| Formula | Space group | Method | Result |
|---|---|---|---|
| Zn₅Rb₂P₄ | Cmcm | r2SCAN+SOC | spin splitting of the valence band 0.00 meV; valence-band spin-splitting strength αv 0.00 eV Å; spin splitting of the conduction band 0.00 meV; spin-splitting parameter α of the conduction band 0.00 eV Å |
| SnAl₄Se₇ | Pc | r2SCAN+SOC | spin splitting of the valence band 15 meV; valence-band spin-splitting strength αv 0.08 eV Å; spin splitting of the conduction band 78 meV |